{"compound": "Si2Se", "space_group": "Cmcm", "system": "electrons as charge carriers", "method": "HSE06 + SOC", "maximum PF/τ at 300 K [×10¹⁰ W/(m K² s)]": 7.2, "maximum PF/τ at 600 K [×10¹⁰ W/(m K² s)]": 18, "maximum PF/τ at 900 K [×10¹⁰ W/(m K² s)]": 36}
{"compound": "ScCo4P2", "space_group": "P42/mnm", "method": "DFT-r2SCAN", "single-crystal elastic constant C11 [GPa]": 297, "single-crystal elastic constant C12 [GPa]": 159, "single-crystal elastic constant C13 [GPa]": 115, "single-crystal elastic constant C33 [GPa]": 337, "single-crystal elastic constant C44 [GPa]": 109, "single-crystal elastic constant C66 [GPa]": 129}
{"compound": "Sc3FeC4", "space_group": "Immm", "method": "DFT-r2SCAN", "spontaneous magnetization [T]": 0.065, "Fermi-level spin polarization [%]": -4}
{"compound": "SrNi4O8", "space_group": "R-3m", "method": "r²SCAN+U", "magnetic moment [Bohr magnetons per atom]": 0.0}
{"compound": "Sc2Co5ZnSi2", "space_group": "P4/mbm", "method": "DFT-r2SCAN", "d_NN(Co–Si) [Å]": 2.24, "d_NN(Co–Zn) [Å]": 2.55, "d_NN(Sc–Si) [Å]": 2.62}
{"compound": "Nb3Cr", "space_group": "Pm-3n", "method": "DFT-r2SCAN", "K_0 [GPa]": 161}
{"compound": "KMgBi", "space_group": "P4/nmm", "system": "holes in the valence band", "method": "HSE06 + SOC", "Seebeck coefficient at 300 K and a carrier concentration of 1e+18 cm⁻³ [μV K⁻¹]": 441, "Seebeck coefficient at 300 K and a carrier concentration of 1e+19 cm⁻³ [μV K⁻¹]": 243, "Seebeck coefficient at 300 K and a carrier concentration of 1e+20 cm⁻³ [μV K⁻¹]": 65, "Seebeck coefficient at 300 K and a carrier concentration of 1e+21 cm⁻³ [μV K⁻¹]": 31}
{"compound": "SrPdAgZn", "space_group": "R3m", "method": "DFT-r2SCAN", "400–700 nm absorption cross section per volume of a sphere in water in the small-particle limit [μm²/μm³]": 34, "700–1350 nm absorption cross section per volume of a sphere in water in the small-particle limit [μm²/μm³]": 6.4}
{"compound": "LaY5N6", "space_group": "C2/m", "method": "r²SCAN shifted to the HSE06 gap", "theoretical E_onset − E_g [eV]": 0.20, "threshold energy for direct absorption of 10 per micrometer [eV]": 1.49, "direct absorption coefficient at 589 nm [per μm]": 17, "ideal solar cell efficiency for a 0.5 μm thick absorber with direct absorption only [%]": 26.1}
{"compound": "Y2TeSe2", "space_group": "Immm", "method": "r²SCAN+rVV10 and r²SCAN", "strongest infrared line wavenumber [cm⁻¹]": 185, "infrared intensity I_IR of the strongest IR-active phonon [km/mol]": 670, "sum of infrared (IR) band intensities [km/mol]": 1788, "highest polar longitudinal optical phonon frequency [cm⁻¹]": 261}
{"compound": "Y8PdAg2", "space_group": "C2/m", "method": "DFT-r2SCAN", "principal EFG component V_zz at the Pd site [×10²¹ V/m²]": -4.14, "Pd quadrupolar asymmetry parameter η_Q": 0.54, "magnitude of the Pd quadrupole coupling constant [MHz]": 66.1, "highest-frequency Pd NQR line [MHz]": 18.9, "principal EFG component V_zz at the Ag site [×10²¹ V/m²]": -9.73, "Ag quadrupolar asymmetry parameter η_Q": 0.60}
{"compound": "YbCd4O(BO3)3", "space_group": "Cm", "method": "DFT-r2SCAN", "density ρ [g/cm^3]": 6.39}